Computed values

## GaAl3P3N (space group Pmm2, orthorhombic)
OFR2 results
CBM effective mass: 0.21 m₀

## Zr2CSe MAX phase (space group P63/mmc)
DFT-r2SCAN results
K0: 159 GPa

## Cu3Au-type Mn3Ge, at a temperature of 600 K
DFT-r2SCAN results
heat-carrier mean free path (median): 6.4 nm
median velocity of the phonons responsible for heat conduction: 2.4 km/s
median lifetime of heat-carrying phonons: 2.5 ps

## Ti6C3O2N (space group C2/m, monoclinic)
DFT-r2SCAN results
C46: 9.0 GPa

## Ba2ZnSi2 (space group C2/m)
DFT-r2SCAN results
bulk modulus −V(∂P/∂V): 36.2 GPa

## CdZrAg (space group P63/mmc, hexagonal)
LAK results
near-Fermi-level density of states (DOS, window half-width ≈ 0.2 eV): 0.473 states/eV per atom

## TeO2 (space group C2/c, monoclinic), (100)-oriented surface, terminated by O over Te
r²SCAN+rVV10 results
outward shift δz of outer O atoms with respect to mid-slab: -0.05 Å

## Ba2ZnSbP (space group P21/m)
HSE06 with spin–orbit coupling results
Seebeck coefficient at zero doping and T = 600 K: 289 uV/K
Seebeck coefficient at zero doping and T = 900 K: 185 uV/K

## Ba3MoO6 (space group C2/m, monoclinic)
DFT-r2SCAN results
ΔHf: -2.78 eV per atom

## La4IrS3 (space group I4/mmm)
r²SCAN+rVV10 results
shortest La–Ir distance: 2.79 Å
shortest La–S distance: 2.92 Å

## amorphous Zr-Si-O-N (cation ratio Zr:Si = 67:33, N/(N+O) = 0.22)
r²SCAN+rVV10 results
remark: a learned potential made the glass; this method failed its lab check; its conductivities tend to be low
600 K thermal conductivity by the Allen-Feldman (AF) method: 1.07 W/m-K

## SrTe2 (space group Pnma, orthorhombic)
r²SCAN+rVV10 results
density of states effective mass for electrons: 1.1 m₀
Nc at room temperature: 2.8e+19 per cm³
energy of the next conduction band above the lowest one: 0.00 eV
mh*: 0.45 m₀
hole DOS effective mass: 1.3 m₀
effective density of states in the valence band at room temperature: 3.8e+19 per cm³

## amorphous Zr–Cu–Ta–P (32 at.% Zr, 31 at.% Cu, 19 at.% Ta and 18 at.% P)
DFT-r2SCAN results
remark: a learned potential made the glass
Kubo-Greenwood dc resistivity at room temperature: 203 μΩ-cm

## Na3LaPu2Te6 (space group C2/m, monoclinic)
r²SCAN+rVV10 results
ΔE_hull: 0.0 meV atom⁻¹
E_coh: 3.96 eV per atom
D_calc: 6.13 g cm⁻³
formation energy per atom including spin-orbit coupling: -1.439 eV per atom

## La4Ru2Pd (space group Fdd2, orthorhombic)
DFT-r2SCAN results
shortest La–Ru distance: 2.50 Å
shortest La–Pd distance: 2.97 Å

## NbNi14Sn (space group P4/mmm, tetragonal)
r²SCAN with spin–orbit coupling results
magnetocrystalline anisotropy constant: 0.052 MJ/m³
magnetocrystalline anisotropy energy: 0.015 meV per magnetic atom
spin magnetization: 0.39 T

## Sr2NiSn8 (space group P4/mmm, tetragonal)
DFT-r2SCAN results
electronic density of states at the Fermi level N(EF): 0.39 per eV per atom

## LaAu3Sc4O12 (space group Im-3, cubic)
DFT-r2SCAN results
αe: 2.26
polaron binding energy for electrons: 140 meV
polaron mass for electrons: 2.1 m₀
αh: 2.72
hole polaron binding energy: 170 meV
polaron effective mass mp* (holes): 3.5 m₀

## C22H16Cl4CuS18 (space group P-1)
DFT-HSE06 results
calculated electronic band gap: 0.83 eV

## Rb5PuO6 (space group C2/m, monoclinic)
r²SCAN+U results
unsigned on-site spin magnetic moment (Pu, w/ SOC): 1.19 μB
net spin magnetic moment including spin–orbit interaction: 0.97 μB per formula unit

## K3SmAc2Te6 (space group C2/m, monoclinic)
r²SCAN+rVV10 results
CBM effective mass: 0.51 m₀

## SrPt2Ag3 (space group P6/mmm, hexagonal)
BEEF-vdW results
lowest ω_opt(Γ) (< 0 if imaginary): 43.29 cm⁻¹

## TiVN (space group P4/nmm, tetragonal)
DFT-r2SCAN results
lowest ω_opt(Γ) (< 0 if imaginary): 196.2 cm⁻¹

## As2SeS2 (space group P21/c, monoclinic), S vacancy, 4e site (0.37, 0.63, 0.38)
DFT-HSE06 results
remark: further charges may be stable
(+2/0) transition level above the valence band: 0.45 eV
(+2/0) transition level below the conduction band: 1.35 eV

## Y2Pd3AuAl4 (space group P-4m2)
DFT-r2SCAN results
imaginary part of the interband dielectric function at 3 eV: 4.6
imaginary part of the interband dielectric function at 5 eV: 7.2

## Fe3Ni12Rh (space group P4/mmm, tetragonal)
DFT-r2SCAN results
magnetic moment per atom: 1.21 Bohr magnetons per atom

## Eu3Rh4Pb13 (space group Pm-3n, cubic)
DFT-r2SCAN results
K0: 65 GPa

## Mg2AgGaTe4 (space group I-42m, tetragonal), ε = +4.5% along [001], all other strain components zero
DFT-HSE06 results
remark: without LO-TO splitting
highest-frequency Γ mode without LO–TO splitting: 248 cm⁻¹

## C16H14N2OS2 (space group C2)
r²SCAN+rVV10 results
ΔHf: 0.02 eV per atom

## Rb4P2S6·6H2O (space group P21/c, monoclinic)
r²SCAN shifted to the HSE06 gap results
refractive index in the long-wavelength limit: 1.80
ε∞: 3.25
index of refraction at 589 nm: 1.85
optical anisotropy Δn in the long-wavelength limit: 0.058
birefringence value (Δn) at λ = 589 nm: 0.063
Abbe number (νd): 26

## Ti4Al2CO (space group P-3m1, trigonal)
r²SCAN with the coupling to phonons results
r2SCAN electronic specific heat coefficient γ, including any spin-orbit correction: 9.96 mJ/(mol K²)

## NaBeAs (space group P63/mmc, hexagonal)
the RPA on a second structure type (on r²SCAN's orbitals) results
RPA relative energy of the half-Heusler phase: 306 meV atom⁻¹
magnitude of the RPA total-energy difference relative to the half-Heusler phase: 306 meV atom⁻¹